DFT results

tungsten iron phosphide (WFe₂P₁₂) [Pbcn], isolated Ga solute atom by r2SCAN (remark: it replaces Fe; with a chemical potential of -1.81 eV for the replaced atom) → solution energy relative to the elemental solute 0.19 eV
ScGe [Cmcm], dilute Te solute by r2SCAN (remark: it replaces Ge; with a chemical potential of -0.61 eV for the replaced atom) → solution energy relative to the elemental solute -0.14 eV
scandium sulfide (Sc₅S₆) [C2/m], isolated Ga solute atom by r2SCAN (remark: it replaces S; with a chemical potential of -3.11 eV for the replaced atom) → solution energy relative to the elemental solute 0.86 eV
nickel palladium silicide (Ni₃PdSi₄) [P2₁/m], isolated Zn solute atom by r2SCAN (remark: it replaces Si; with a chemical potential of -0.1 eV for the replaced atom) → solution energy relative to the elemental solute 0.02 eV
graphite (carbon) [P6₃/mmc], isolated Ga solute atom by r²SCAN+rVV10 (remark: it replaces C) → solution energy relative to the elemental solute 6.70 eV, ΔH_soln (at solute saturation) 6.70 eV, change in volume on solute incorporation 9.2 Å³ per solute atom, binding energy Eb of the most strongly bound adjacent solute–vacancy pair 8.36 eV
Sr-Pd-In compound SrPdIn₂ [Cmcm], isolated Si solute atom by r2SCAN (remark: it replaces In; with a chemical potential of -0.63 eV for the replaced atom) → solution energy relative to the elemental solute -0.03 eV
ordered Zr₀.₅Ti₀.₅N [P4/mmm], dilute nitrogen-site oxygen by r2SCAN (remark: with a chemical potential of -2.92 eV for the replaced atom) → solution energy relative to the elemental solute -4.80 eV
MnP-type nickel germanide, isolated Bi solute atom by r2SCAN (remark: it replaces Ge; with a chemical potential of -0.23 eV for the replaced atom) → solution energy relative to the elemental solute 1.38 eV
ErMnNi4 [F-43m], dilute Si solute by r2SCAN (remark: it replaces Ni; with a chemical potential of -0.27 eV for the replaced atom) → solution energy relative to the elemental solute -1.42 eV
strontium ruthenium phosphide (SrRu₂P₂) [I4/mmm], isolated Cu solute atom by r2SCAN (remark: it replaces Ru; with a chemical potential of -1.13 eV for the replaced atom) → solution energy relative to the elemental solute 0.54 eV
face-centered tetragonal indium, isolated Sc solute atom by r2SCAN (remark: it replaces In) → solution energy relative to the elemental solute -1.02 eV, ΔH_soln (at solute saturation) 0.61 eV, change in volume on solute incorporation -12.4 Å³ per solute atom
Ta3GaC2 [P63/mmc], dilute P solute by r2SCAN (remark: it replaces Ga; with a chemical potential of -0.29 eV for the replaced atom) → solution energy relative to the elemental solute 0.29 eV
Ti7NbN8 [Fm-3m], dilute Al solute by r2SCAN (remark: it replaces Nb; with a chemical potential of -1.65 eV for the replaced atom) → solution energy relative to the elemental solute -1.78 eV
YNi2Si [Pnma], dilute V solute by r2SCAN (remark: it replaces Si; with a chemical potential of -1.57 eV for the replaced atom) → solution energy relative to the elemental solute 1.03 eV
L12 NiPt₃ [Pm-3m], isolated Y solute atom by r2SCAN (remark: it replaces Ni; with a chemical potential of -0.31 eV for the replaced atom) → solution energy relative to the elemental solute -3.20 eV
AlB2-type TaB2 [P6/mmm], dilute Cu solute by r2SCAN (remark: it replaces B; with a chemical potential of -0.46 eV for the replaced atom) → solution energy relative to the elemental solute 0.50 eV
Ti3AlC2 [P63/mmc], dilute N solute on C's site by r2SCAN (remark: with a chemical potential of -1.88 eV for the replaced atom) → solution energy relative to the elemental solute -4.07 eV
MoP [P-6m2], dilute Ag solute by r2SCAN (remark: it replaces Mo; with a chemical potential of -1.16 eV for the replaced atom) → solution energy relative to the elemental solute 2.25 eV
gadolinium bismuth oxide (Gd₂BiO₂) [I4/mmm], isolated Sb solute atom by r2SCAN (remark: it replaces Bi; with a chemical potential of -1.4 eV for the replaced atom) → solution energy relative to the elemental solute -1.59 eV
L10 MnIr, isolated Ti solute atom by r2SCAN (remark: it replaces Mn; with a chemical potential of -0.91 eV for the replaced atom) → solution energy relative to the elemental solute -1.91 eV